Computed values

Calculations on orthorhombic Co2MoNb2Ta in Fmm2 with r2SCAN yield an imaginary part of the dielectric constant due to interband transitions at 3 eV of 23 and an imaginary part of the dielectric constant due to interband transitions at 5 eV of 15.